Computed values

r2SCAN predicts that CsNaLi$_3$Cl$_5$ (space group Pm, No. 6) has a unit cell volume of 245.4 Å³ and a number of formula units Z of 1.
LDA gives SnCuO$_2$ (space group P4mm, No. 99) a unit cell volume (Z = 1) of 58.02 Å³.
r2SCAN+rVV10 predicts that defect chalcopyrite HgGa$_2$Te$_4$ has a unit cell volume of 445.5 Å³ and a number of formula units Z of 2.
HSE06 predicts that RbCdBO3 (space group P213) has a unit cell volume of 404.2 Å³ and a number of atoms in the cell of 24.
optB88-vdW predicts that Ta$_7$Mo (space group R-3m, No. 166) has a unit cell volume (hexagonal axes, Z = 3) of 427.6 Å³.
BEEF-vdW gives HfZrNb$_2$Se$_6$Te$_2$ (space group Pm, No. 6) a unit cell volume of 315.1 Å³ and a number of formula units Z of 1.
r2SCAN gives MgPb2Se3 (space group P-3m1) a unit cell volume (Z = 1) of 158.8 Å³.
r2SCAN+D3(BJ) predicts that SiGeO$_4$ (space group I4$_1$/a, No. 88) has a unit cell volume of 262.7 Å³, a number of formula units Z of 4 and a volume per atom of 10.94 Å³.
SevenNet-l3i5 (machine-learned potential) predicts that Cs$_5$AuO$_2$Se (space group P4/mmm, No. 123) has a unit cell volume (Z = 1) of 352.9 Å³ and a volume per atom of 39.22 Å³.
PET-OMAD-S (machine-learned potential) gives Au5Cu (space group P4/mmm) a unit cell volume (Z = 1) of 96.15 Å³ and a volume per atom of 16.03 Å³.
r2SCAN predicts that Y$_2$W$_3$O$_{12}$ (space group C2/c, No. 15) has a unit cell volume (68 atoms) of 916.6 Å³ and a volume per atom of 13.48 Å³.
MACE-MPA-0+D3(BJ) (machine-learned potential) gives CaMgPBr (space group R3m, No. 160) a unit cell volume (hexagonal axes) of 285.9 Å³ and a number of formula units Z of 3.
r2SCAN predicts that AgNbF$_6$ (space group R-3, No. 148) has a unit cell volume (hexagonal axes, 24 atoms) of 386.4 Å³.
SevenNet-l3i5 (machine-learned potential) predicts that TiNiAs (space group Pnma) has a unit cell volume (Z = 4) of 165.9 Å³.
LDA gives NaGa$_4$ (space group I4/mmm, No. 139) a unit cell volume (Z = 2) of 186.2 Å³ and a volume per atom of 18.62 Å³.
SevenNet-0+D3(BJ) (machine-learned potential) gives Ba4BiSbO8 (space group Cmmm) a unit cell volume of 503.6 Å³ and a number of atoms in the cell of 28.
MACE-MPA-0 (machine-learned potential) gives Ba$_2$LuBiO$_6$ (space group R-3, No. 148) a unit cell volume (hexagonal axes) of 478.0 Å³, a number of formula units Z of 3 and a volume per atom of 15.93 Å³.
PBEsol predicts that AlIn$_2$Ga$_3$As$_6$ (space group Cm, No. 8) has a unit cell volume of 586.6 Å³ and a number of formula units Z of 2.
r2SCAN predicts that Ba$_7$LaCo$_3$FeMo$_4$O$_{24}$ (space group R3m, No. 160) has a unit cell volume (hexagonal axes) of 1565 Å³ and a number of atoms in the cell of 120.
r2SCAN predicts that Zr$_5$C$_4$N (space group R-3m, No. 166) has a unit cell volume (hexagonal axes) of 387.0 Å³, a number of atoms in the cell of 30 and a volume per atom of 12.90 Å³.
r2SCAN+rVV10 predicts that TiTe$_3$ (space group P2$_1$/m, No. 11) has a unit cell volume (8 atoms) of 218.0 Å³ and a volume per atom of 27.25 Å³.
r2SCAN predicts that AgPt7 (space group R-3m) has a unit cell volume (hexagonal axes) of 372.2 Å³ and a number of formula units Z of 3.
r2SCAN predicts that Cd$_3$O$_2$Cl$_2$ (space group P2$_1$/c, No. 14) has a unit cell volume (14 atoms) of 261.8 Å³.
r2SCAN+rVV10+SOC predicts that Ge$_6$H$_{18}$F$_2$N$_2$Pd (space group C2/m, No. 12) has a unit cell volume (Z = 2) of 691.2 Å³.